DFT results

Na4CuO3 [Cm]; a learned potential, on a structure that the potential relaxed and DFT didn't; volume by a learned potential, on a structure that it relaxed and DFT didn't: 13.23 Å³ per atom
B6Se [R-3m]; a learned potential, on a structure that the potential relaxed and DFT didn't; volume by a learned potential, on a structure that it relaxed and DFT didn't: 9.40 Å³ per atom; formation energy by a learned potential, on a structure that it relaxed and DFT didn't: -0.117 eV per atom; energy above rivals by a learned potential, on a structure that it relaxed and DFT didn't: -8 meV per atom